Computed values

We ran DFT (r2SCAN) on Pd<sub>3</sub>PtSb<sub>2</sub> (Cmc2<sub>1</sub>, No. 36) and found that its electronic DOS at the Fermi energy is 0.23 per eV per atom.
When PbCr<sub>5</sub>Se<sub>8</sub> (C2/m, No. 12) is calculated with DFT (r2SCAN), the electronic DOS at the Fermi energy is 0.19 per eV per atom.
We ran DFT (r2SCAN) on Mo2CrPd8 (C2/m) and found that its electronic DOS at the Fermi energy is 0.77 per eV per atom.
We ran DFT (r2SCAN) on Ca8PdAu2 (C2/m) and found that its electronic DOS at the Fermi energy is 0.86 per eV per atom.
We ran DFT (r2SCAN) on La2NiGe3 (P6/mmm) and found that its electronic DOS at the Fermi energy is 0.41 per eV per atom.
When Au<sub>2</sub>Zn (P6<sub>3</sub>/mmc, No. 194) is calculated with DFT (r2SCAN), the electronic DOS at the Fermi energy is 0.27 per eV per atom.
When La<sub>2</sub>Mn<sub>2</sub>C<sub>3</sub> (C2/m, No. 12) is calculated with DFT (r2SCAN), the electronic DOS at the Fermi energy is 0.46 per eV per atom.
When Ba<sub>3</sub>Ir (P6<sub>3</sub>/mcm, No. 193) is calculated with r2SCAN+rVV10, the electronic DOS at the Fermi energy is 0.69 per eV per atom.
We ran r2SCAN+rVV10 on Ra<sub>3</sub>MnN<sub>3</sub> (P6<sub>3</sub>/m, No. 176) and found that its electronic DOS at the Fermi energy is 0.27 per eV per atom.
When MoRhP (P-62m, No. 189) is calculated with DFT (r2SCAN), the electronic DOS at the Fermi energy is 0.37 per eV per atom.
When LaNiPdP<sub>2</sub> (P4/nmm, No. 129) is calculated with DFT (r2SCAN), the electronic DOS at the Fermi energy is 0.36 per eV per atom.
When NbV<sub>3</sub>Pd<sub>12</sub> (P4/mmm, No. 123) is calculated with DFT (r2SCAN), the electronic DOS at the Fermi energy is 0.44 per eV per atom.
When Pu4NaCl10 (I4/m, no. 87) is calculated with r2SCAN+U, the electronic DOS at the Fermi energy is 0.82 per eV per atom.
When NiAuIn<sub>4</sub> (P4/mmm, No. 123) is calculated with DFT (r2SCAN), the electronic DOS at the Fermi energy is 0.35 per eV per atom.
When Ba<sub>2</sub>Pd<sub>3</sub>Ga<sub>4</sub>Ge (P-4m2, No. 115) is calculated with DFT (r2SCAN), the electronic DOS at the Fermi energy is 0.52 per eV per atom.
When Ti<sub>2</sub>NH (P3m1, No. 156) is calculated with DFT (r2SCAN), the electronic DOS at the Fermi energy is 0.25 per eV per atom.